According to DFT-r2SCAN, CeAl2Ge2 (P-3m1) has a maximum sphere-projected spin moment of 1.01 μ_B. According to DFT-r2SCAN, ZrNbCr (Imma) has a maximum sphere-projected spin moment of 2.58 μ_B and an energy of the most stable non-altermagnetic spin configuration with respect to the most stable altermagnetic one of -13 meV per magnetic atom.